DFT results

Crystal & Space group & Theory & Remark & Result \\
\hline
LaIBr$_{2}$ & P2$_{1}$/m & r2SCAN+rVV10 & - & unit cell volume 266.2 Å³; number of formula units Z 2 \\
Lu2CoMnO6 & P21/c & r2SCAN+U & - & unit-cell volume (Z = 2) 213.2 Å³; volume per atom 10.66 Å³ \\
RhNi$_{2}$Cu$_{2}$ & I4/mmm & PET-OMat-S (machine-learned potential) & - & cell volume (Z = 2) 119.4 Å³; volume per atom 11.94 Å³ \\
scheelite strontium tungstate & - & DFT (PBEsol) & - & cell volume 346.1 Å³; number of formula units Z 4 \\
SrSnP & P4/nmm & HSE12s & - & unit cell volume 171.2 Å³; number of formula units Z 2 \\
CaY$_{2}$I$_{6}$ & C2/m & r2SCAN meta-GGA & - & conventional cell volume 719.1 Å³; number of formula units Z 2; volume per atom 39.95 Å³ \\
ZrGeSi$_{2}$O$_{8}$ & P3m1 & r2SCAN meta-GGA & - & conventional cell volume (12 atoms) 248.2 Å³ \\
Ba$_{2}$MgZn$_{2}$ & P4/mbm & DFT (PBEsol) & - & unit-cell volume (Z = 2) 309.9 Å³ \\
BeZnGe$_{2}$N$_{4}$ & Aem2 & DFT (PBEsol) & doubtful: it relaxed to a cell whose proportions differ from the given one's by over 8% & unit cell volume (Z = 4) 331.6 Å³ \\
CoNiAl$_{5}$ & Cm & EAM (force field) & - & cell volume V 210.6 Å³; number of formula units Z 2 \\
LuGeSe3 & P-31m & r2SCAN+rVV10 & - & unit cell volume (Z = 2) 263.6 Å³; volume per atom 26.36 Å³ \\
CsKCr$_{3}$S$_{4}$ & P1 & r2SCAN+rVV10 & - & unit-cell volume (Z = 1) 224.7 Å³ \\
titanium dioxide & P4$_{2}$/nmc & DFT-LDA & - & unit-cell volume 56.11 Å³; number of formula units Z 2 \\
bismuth nickelate & P$\bar{1}$ & r2SCAN+U & - & cell volume 236.6 Å³; number of formula units Z 4 \\
ordered In$_{2}$S$_{0.5}$Se$_{1.5}$Te & R3m & rev-vdW-DF2 & - & volume of the conventional unit cell (hexagonal axes) 805.7 Å³; number of atoms in the cell 30 \\
tantalum phosphide & P$\bar{6}$m2 & r2SCAN meta-GGA & - & unit cell volume (2 atoms) 31.58 Å³ \\
CaMgRh2C2 & Fmmm & r2SCAN meta-GGA & - & unit-cell volume (48 atoms) 713.4 Å³ \\
Ti$_{2}$IrSi$_{2}$ & Immm & r2SCAN meta-GGA & - & cell volume (10 atoms) 147.3 Å³; volume per atom 14.73 Å³ \\
SrSn$_{2}$Si$_{2}$ & P$\bar{3}$m1 & DFT (PBE) & - & cell volume 136.6 Å³; number of atoms in the cell 5 \\
Ba$_{4}$InSbO$_{8}$ & Cmmm & r2SCAN meta-GGA & - & cell volume V 464.5 Å³; number of atoms in the cell 28 \\
sodium yttrium fluoride & R$\bar{3}$m & vdW-DF & - & volume of the conventional unit cell (hexagonal axes, 18 atoms) 267.9 Å³; volume per atom 14.88 Å³ \\
V$_{2}$HfCN$_{2}$ & P3m1 & DFT (PBE) & - & volume of the unit cell (Z = 1) 59.54 Å³; volume per atom 9.924 Å³ \\
CuAgNiSn$_{2}$ & P3m1 & MACE-MPA-0 (machine-learned potential) & - & cell volume V 90.78 Å³; number of formula units Z 1 \\
scandium aluminate & R$\bar{3}$c & rigid-ion Morse (force field) & - & volume of the conventional unit cell (hexagonal axes) 295.3 Å³; number of formula units Z 6 \\